First-principles data

Compound & Symmetry & Method & Result \\
\hline
alpha-cadmium phosphide & #137 & PBE+D3 & volume of the unit cell (Z = 8) 935.2 Å³ \\
Ge$_4$TiV & #22 & SevenNet-0 (machine-learned potential) & volume of the unit cell (24 atoms) 371.2 Å³; volume per atom 15.47 Å³ \\
CaCu$_2$La & #38 & r2SCAN meta-GGA & volume of the unit cell 194.7 Å³; number of atoms in the cell 8 \\
BaHfTe$_3$ & #63 & r2SCAN meta-GGA & volume of the unit cell 677.6 Å³; number of formula units Z 4 \\
CdCu$_2$SeSnTe$_3$ & #8 & r2SCAN meta-GGA & volume of the unit cell 460.4 Å³; number of atoms in the cell 16; volume per atom 28.78 Å³ \\
Al$_2$Fe$_2$InMn & #139 & GGA-PBEsol & volume of the unit cell (24 atoms) 315.9 Å³ \\
Br$_6$PdSr & #148 & HSE06 hybrid DFT & volume of the unit cell (hexagonal axes, Z = 3) 750.6 Å³ \\
spinel MnO$_4$Rh$_2$ & - & SevenNet-l3i5 (machine-learned potential) & volume of the unit cell 671.8 Å³; number of formula units Z 8; volume per atom 12.00 Å³ \\
CrB-type ScSi & Cmcm & MS1 & volume of the unit cell (8 atoms) 146.3 Å³ \\
GdRh & Pm-3m & vdW-DF2 & volume of the unit cell (Z = 1) 45.08 Å³ \\
strontium subnitride & #166 & PBE+D3(BJ) & volume of the unit cell (hexagonal axes) 257.6 Å³; number of formula units Z 3 \\
AgCu$_5$ & #123 & EAM (force field) & volume of the unit cell (Z = 1) 76.65 Å³ \\
Ba$_2$GaSn$_4$Zn$_3$ & #115 & PET-OMat-S (machine-learned potential) & volume of the unit cell (Z = 1) 268.5 Å³; volume per atom 26.85 Å³ \\
PtPdCoNi & Imma & HSE06 hybrid DFT & volume of the unit cell 222.1 Å³; number of atoms in the cell 16 \\
wittichenite BiCu$_3$S$_3$ & - & B3LYP & volume of the unit cell (28 atoms) 614.6 Å³ \\
FeHfO$_6$Sr$_2$ & #225 & DFT-LDA & volume of the unit cell 462.5 Å³; number of atoms in the cell 40; volume per atom 11.56 Å³ \\